Computed values

Crystal; Space group; Case; Method; Remark; Result; expt.
Pd8Si2Bi; C2/m, No. 12; -; SevenNet-0 (machine-learned potential); doubtful: it relaxed to a cell whose proportions differ from the given one's by over 8%; "G_Hill 27.84 GPa; Young's modulus (Voigt–Reuss–Hill average) 77.41 GPa; Poisson's ratio νH in the Hill approximation 0.390; longitudinal wave velocity of the polycrystalline aggregate 3.869 km s⁻¹; transverse wave speed cT in a polycrystalline solid 1.642 km s⁻¹; Debye temperature from elastic constants 217.9 K"; -
RbPu2Br5; I4/mcm; -; r2SCAN+U; -; E_f -2.0 eV/atom; -
Hg2CuBS4; I-4, No. 82; -; r2SCAN; -; mean atomic volume 19 Å3/atom; -
AgK2Rb3F6; C2/m, No. 12; -; r2SCAN; -; "F 2p orbital occupancy per atom 5.8; occupied F 2p band centre relative to the VBM -2.32 eV"; -
VNi2Ga/InAlAs2(110) Schottky contact; -; -; r2SCAN; -; γ_int 0.86 J/m²; -
Ga4Mg3Ca; P4/mmm, No. 123; -; r2SCAN; -; "hyperbolic bandwidth 0.00 eV; average interband ε₂ between 800 and 2500 nm 57"; -
YbCuBi; P63/mmc; -; r2SCAN; -; "reflectivity for light of wavelength 450 nm 55 %; reflectivity for light of wavelength 550 nm 56 %; reflectivity for light of wavelength 633 nm 53 %; reflectivity for light of wavelength 650 nm 52 %"; -
MoAl6Sr4O16; I-4m2, No. 119; electron carriers; r2SCAN+SOC; The electrons are so heavy that they may hop rather than move in bands, which the calculation assumes; "thermoelectric power (TEP) at 600 K with doping of 1e+18 per cubic centimetre -728 μV K⁻¹; thermoelectric power (TEP) at 600 K with doping of 1e+19 per cubic centimetre -529 μV K⁻¹; thermoelectric power (TEP) at 600 K with doping of 1e+20 per cubic centimetre -330 μV K⁻¹; thermoelectric power (TEP) at 600 K with doping of 1e+21 per cubic centimetre -121 μV K⁻¹"; -
Ir7Y2; R-3m, No. 166; -; r2SCAN; -; worst-axis ρ0λ 21.0 ×10⁻¹⁶ Ω m²; -
NbTe2; P63/mmc; -1% biaxial strain in the (0001) plane; r2SCAN+D3(BJ); -; "unit-cell parameter a 3.656 angstrom; unit-cell edge length c 27.22 angstrom; ρ_calc 7.338 g/cm³; mean nearest-neighbor separation 2.789 angstrom; shortest Te–X distance (X in the first shell) 2.785 angstrom; longest Te–neighbour distance in the first coordination sphere 2.792 angstrom"; unstrained NbTe2 (hexagonal): density = 7.6 g/cm³ (298 K)
Sn2MgSrLi; I-4m2, No. 119; -; r2SCAN; -; "volume-normalised absorption cross-section of a small spherical particle in water over 400–700 nm 16 μm²/μm³; volume-normalised absorption cross-section of a small spherical particle in water over 700–1350 nm 8.4 μm²/μm³"; -
CrLa6Ge2S14; P1, No. 1; -; r2SCAN; -; "elastic stiffness C45 1.4 GPa; elastic stiffness C46 -1.8 GPa; elastic stiffness C56 0.3 GPa"; -